Calculated properties

mercury zinc selenide HgZnSe2 (space group Pna21), V_Zn defect, defect formation energy minimized over growth conditions by r2SCAN+rVV10 with HSE06 band edges -> defect formation energy at mid-gap 1.19 eV
Na2Se3 (sodium triselenide) (space group Pnma), H_i defect, defect formation energy minimized over growth conditions by r2SCAN with HSE06 band edges -> defect formation energy at mid-gap 1.30 eV
barium strontium oxide Ba3Sr4O7 (space group Immm), V_O defect, Wyckoff position 4j (0.5, 0, 0.07), chemical potential limit giving the lowest defect formation energy by r2SCAN with HSE06 band edges (remark: further charges may be stable) -> defect formation energy at mid-gap -1.00 eV
rutile tin dioxide, H_i defect, defect formation energy minimized over growth conditions by r2SCAN with HSE06 band edges -> defect formation energy at mid-gap -0.45 eV
RbNa2BO3 (space group Pmmn), Be_B defect, defect formation energy minimized over growth conditions by r2SCAN with HSE06 band edges (remark: further charges may be stable) -> defect formation energy at mid-gap -0.25 eV
barium aluminum niobium oxide BaAlNbO5 (space group C2/c), Si_Al defect, defect formation energy minimized over growth conditions by r2SCAN with HSE06 band edges (remark: further charges may be stable) -> defect formation energy at mid-gap -1.33 eV
K2AgSb3O9 (space group Pn-3), Cr on Sb's site, in the growth that favours it most by r2SCAN with HSE06 band edges -> defect formation energy at mid-gap 2.44 eV
Zn2TeSe (space group P-4m2), Zn vacancy, in the growth that favours it most by r2SCAN+rVV10 with HSE06 band edges -> defect formation energy at mid-gap 0.94 eV